Q: What does r2SCAN+U give for Mn$_3$WO$_6$ [#148]?
A: The thermal expansion at 300 K (a) is 9.0 ppm/K, the thermal expansion at 300 K (b) is 9.0 ppm/K and the thermal expansion at 300 K (c) is 16.5 ppm/K.